LaCrO4Cl (P2_1/c, no. 14) was studied in r2SCAN+U with independent particles and r2SCAN+U's gap, where its polarization-dependent absorption edge shift equals 0.08 eV, its IPA optical dielectric constant equals 4.86, its linear absorption coefficient at a wavelength of 589 nm equals 0.00 per μm and its maximum theoretical power conversion efficiency (PCE) of a solar absorber layer 50 nm thick equals 4.3 %. Cu4TiSe4 (I-42m) was studied in r2SCAN+rVV10 with independent particles and HSE06's gap, where its polarization-dependent absorption edge shift equals 0.00 eV, its IPA optical dielectric constant equals 9.15, its maximum theoretical power conversion efficiency (PCE) of a solar absorber layer 500 nm thick equals 10.7 % and its linear absorption coefficient at a wavelength of 589 nm equals 0.00 per μm.